YRh₂Ge₂ [I4/mmm], (001)-oriented surface
functional: learned potential, on a structure that it relaxed and DFT didn't
MLIP adsorption energy of C (MLIP-relaxed structure, no DFT relaxation): 3.01 eV
adsorption energy of CH₃ predicted by a machine-learned interatomic potential on its own optimized structure, with no DFT optimization: 0.42 eV
MLIP-predicted ΔE_C* − ΔE_CH₃* on a structure relaxed with the MLIP only: 2.59 eV